{"compound": "chalcopyrite InLiSe₂", "method": "r2SCAN+rVV10", "unit cell volume (16 atoms) [Å³]": 413.6, "volume per atom [Å³]": 25.85}
{"compound": "alpha-cristobalite AlO₄P", "method": "PBEsol", "unit cell volume (24 atoms) [Å³]": 363.8}
{"compound": "Ga2B4AsSb5", "space_group": "Pmm2", "method": "PBEsol", "unit cell volume (Z = 1) [Å³]": 242.9}
{"compound": "GdGeSc", "space_group": "Pnma", "method": "r²SCAN", "unit cell volume (Z = 4) [Å³]": 281.9}
{"compound": "AlGePSr₂", "space_group": "P2₁/m", "method": "PBEsol", "unit cell volume (10 atoms) [Å³]": 277.2, "volume per atom [Å³]": 27.72}
{"compound": "Li2CrO3", "space_group": "R-3c", "method": "r2SCAN+U", "unit cell volume (hexagonal axes) [Å³]": 281.5, "number of formula units Z": 6}
{"compound": "Al₄GaZn₃", "space_group": "R3̄m", "method": "PBEsol", "unit cell volume (hexagonal axes) [Å³]": 375.3, "number of formula units Z": 3, "volume per atom [Å³]": 15.64}
{"compound": "CdMgS₂", "space_group": "Pmmn", "method": "r²SCAN", "unit cell volume [Å³]": 152.3, "number of atoms in the cell": 8, "volume per atom [Å³]": 19.04}
{"compound": "O₁₇V₇Zn", "space_group": "P2", "method": "r2SCAN+U", "unit cell volume (Z = 2) [Å³]": 737.5}
{"compound": "BeCdHg₂Te₄", "space_group": "I4̄", "method": "r²SCAN", "unit cell volume (Z = 2) [Å³]": 505.9}
{"compound": "AgAsGa₂S₂", "space_group": "I4̄m2", "method": "PET-MAD-S 1.6 (machine-learned potential)", "unit cell volume [Å³]": 266.0, "number of atoms in the cell": 12}
{"compound": "AuCoPb₄", "space_group": "I422", "method": "SevenNet-l3i5 (machine-learned potential)", "unit cell volume (12 atoms) [Å³]": 296.6}
{"compound": "AuIr₅", "space_group": "P2/m", "method": "PBEsol", "unit cell volume (Z = 1) [Å³]": 87.30}
{"compound": "CaMg6VO8", "space_group": "P4/mmm", "method": "r2SCAN+U", "unit cell volume (Z = 1) [Å³]": 160.8}
{"compound": "cubic perovskite MgO₃Sn", "method": "LDA", "unit cell volume [Å³]": 62.52, "number of formula units Z": 1}
{"compound": "PtTi₆Zn", "space_group": "Pm3̄", "method": "r²SCAN", "unit cell volume (Z = 1) [Å³]": 127.9, "volume per atom [Å³]": 15.99}
{"compound": "AuCuV₁₀", "space_group": "C2/m", "method": "vdW-DF2", "unit cell volume [Å³]": 346.6, "number of formula units Z": 2}
{"compound": "CdCsPrTe₃", "space_group": "Cmcm", "method": "HSE06+D3", "unit cell volume (Z = 4) [Å³]": 876.2}
{"compound": "BaCaO₆Ti₂", "space_group": "P4mm", "method": "rigid-ion Morse (force field)", "remark": "doubtful: it relaxed to a cell whose proportions differ from the given one's by over 8%", "unit cell volume (10 atoms) [Å³]": 121.1, "volume per atom [Å³]": 12.11}
{"compound": "Mo₂N₄Sc", "space_group": "Pnnm", "method": "r²SCAN", "unit cell volume [Å³]": 158.1, "number of formula units Z": 2, "volume per atom [Å³]": 11.29}
{"compound": "Al₃AsInPSb₂", "space_group": "Amm2", "method": "HISS", "unit cell volume [Å³]": 420.1, "number of formula units Z": 2, "volume per atom [Å³]": 26.25}
{"compound": "CdMg₅Se₇Zn", "space_group": "Imm2", "method": "r²SCAN", "unit cell volume (28 atoms) [Å³]": 576.8}
{"compound": "Ba₂₄O₄₈SbTcW₆", "space_group": "Fm3̄m", "method": "r²SCAN", "unit cell volume (Z = 4) [Å³]": 5558}
{"compound": "cubic perovskite PbSnO3", "space_group": "Pm-3m", "method": "SevenNet-l3i5 (machine-learned potential)", "unit cell volume (5 atoms) [Å³]": 70.23}
{"compound": "face-centered cubic Co", "method": "MACE-MPA-0 (machine-learned potential)", "unit cell volume [Å³]": 43.60, "number of atoms in the cell": 4}
{"compound": "Ga8P3As2Sb3", "space_group": "P3m1", "method": "PBE", "unit cell volume (16 atoms) [Å³]": 398.6, "volume per atom [Å³]": 24.91}
{"compound": "CaTe₂Tl₂", "space_group": "R3̄m", "method": "rev-vdW-DF2", "unit cell volume (hexagonal axes, 15 atoms) [Å³]": 521.1}
{"compound": "Lu₃S₄", "space_group": "C2/m", "method": "HSE12s", "unit cell volume (14 atoms) [Å³]": 318.8, "volume per atom [Å³]": 22.77}
{"compound": "Mn₃O₆W", "space_group": "R3̄", "method": "HSE06", "unit cell volume (hexagonal axes, Z = 6) [Å³]": 713.4, "volume per atom [Å³]": 11.89}
{"compound": "CdO₂Sn", "space_group": "P4mm", "method": "rev-vdW-DF2", "unit cell volume (4 atoms) [Å³]": 69.66, "volume per atom [Å³]": 17.42}
{"compound": "Br₉Mn₂NaTl₃", "space_group": "P3̄m1", "method": "r2SCAN+U+rVV10", "unit cell volume (15 atoms) [Å³]": 443.2, "volume per atom [Å³]": 29.55}
{"compound": "F₄Li₂Ni", "space_group": "I4/mmm", "method": "r2SCAN+U", "unit cell volume [Å³]": 136.4, "number of atoms in the cell": 14}